I₅PRb₂ (space group I4mm) | DFT-PBEsol (remark: without LO-TO splitting) | highest optical phonon frequency at Γ 329 cm^-1
Cu2AlGaO4 (space group R-3m) | r2SCAN+D3(BJ)-ATM (remark: without LO-TO splitting) | highest optical phonon frequency at Γ 800 cm^-1
Al₃As₇Ga₄ (space group C2), ordering with C2 symmetry, 62% of pairs unlike | SevenNet-0+D3(BJ) (machine-learned potential) (remark: without LO-TO splitting) | highest optical phonon frequency at Γ 321 cm^-1
Al₃AsBi₃In (space group R3m) | PET-OMAD-S (machine-learned potential) (remark: without LO-TO splitting) | highest optical phonon frequency at Γ 325 cm^-1
Au₂SiTe₃ (space group Cmc2₁) | rVV10 (remark: without LO-TO splitting) | highest optical phonon frequency at Γ 346 cm^-1
ordered Ba₀.₅Sr₀.₅CaOS (space group P3m1) | DFT-HSE06 (remark: without LO-TO splitting) | highest optical phonon frequency at Γ 560 cm^-1
Co₂GeRuSi₂ (space group Amm2) | PET-OMat-S (machine-learned potential) (remark: without LO-TO splitting) | highest optical phonon frequency at Γ 334 cm^-1
niobium oxyphosphate (space group P4/n) | DFT-r2SCAN (remark: without LO-TO splitting) | highest optical phonon frequency at Γ 1171 cm^-1